AuAsO<sub>4</sub> [C2/c] was studied in DFT (r2SCAN), where its wavenumber of the most intense Raman band equals 447 cm^-1, its percent of the area under the Raman spectrum due to the strongest band equals 54, its scattering efficiency of the strongest Raman-active phonon equals 990 ×10⁻⁹ per cm per sr, its total Raman scattering efficiency S equals 1800 ×10⁻⁹ per cm per sr and its average ion-clamped dielectric constant equals 3.97.